formula & space group & case & functional & result \\
\hline
Sr₂NaIO₆ & P2₁/c & - & r2SCAN meta-GGA & mean Bader charge on sodium atoms 0.88 e; mean Bader charge on strontium atoms 1.65 e; mean Bader charge on iodine atoms 3.64 e; mean Bader charge on oxygen atoms -1.30 e \\
In₂Ca₂S₅ & P3̄m1 & - & r2SCAN+rVV10 & G-modulus 17.4 GPa; Young's modulus 46.0 GPa; transverse contraction ratio 0.32; mass per unit volume 3.48 g/cm^3; bulk modulus (K) 41.3 GPa; universal elastic anisotropy index 0.75 \\
C₁₃H₁₄N₂O₂ & P1̄ & - & HSE06 hybrid DFT & calculated smallest direct gap 2.52 eV; calculated E_gap with SO coupling 2.52 eV \\
C₇H₉N₃O₂ & P1̄ & - & r2SCAN+rVV10 & m_e* (DOS) 3.5 m0; electron effective density of states (Nc) at 300 K 1.6e+20 cm^-3; energy separation to the next conduction band 0.46 eV; hole effective mass 8.5 m0; valence-band density-of-states effective mass 14 m0; effective valence band density of states (300 K) 1.3e+21 cm^-3 \\
Pd₂Co₇Y₃ & R3̄m & - & BEEF-vdW & magnetic moment per atom 0.66 μ_B/atom \\
Ag₄GeTe₃ & Cc & - & r2SCAN+rVV10 & ΔE_hull 88 meV/atom; E_coh per atom 3.02 eV atom⁻¹; mass per unit volume 7.16 g/cm^3; formation enthalpy with spin-orbit coupling 0.016 eV atom⁻¹ \\
NbNi6Al & P4/mmm & - & r2SCAN meta-GGA & mean atoms-in-molecules (AIM) basin volume for Nb 11.9 Å3; mean atoms-in-molecules (AIM) basin volume for Ni 12.4 Å3; mean atoms-in-molecules (AIM) basin volume for Al 5.4 Å3 \\
La₄P₃O₄ & Amm2 & - & r2SCAN meta-GGA & ε_2 at 0.5 eV excluding the intraband (Drude) term 0.00; ε_2 at 0.75 eV excluding the intraband (Drude) term 0.10; ε_2 at 1 eV excluding the intraband (Drude) term 0.07; ε_2 at 1.25 eV excluding the intraband (Drude) term 0.07; ε_2 at 1.5 eV excluding the intraband (Drude) term 0.84; ε_2 at 2 eV excluding the intraband (Drude) term 0.92 \\
IrZnCu₂O₆ & R3 & - & r2SCAN meta-GGA & saturation magnetisation μ_0M_s 0.12 T; electron spin polarisation at ε_F -97 % \\
potassium hydrogen selenite & P1̄ & conduction electrons & r2SCAN with spin–orbit coupling & maximum S²σ/τ at 300 K 10 ×10¹⁰ W/(m K² s); maximum S²σ/τ at 600 K 24 ×10¹⁰ W/(m K² s); maximum S²σ/τ at 900 K 34 ×10¹⁰ W/(m K² s) \\
GaScO₃ & P6₃cm & - & HSE06 hybrid DFT & calculated energy gap 4.99 eV \\
AlB2-type yttrium disilicide & - & substitutional ruthenium impurity at the silicon site (RuSi), 1 out of 16 & r2SCAN+SOC & density of states within about 0.4 eV of the Fermi energy 0.395 states/eV per atom \\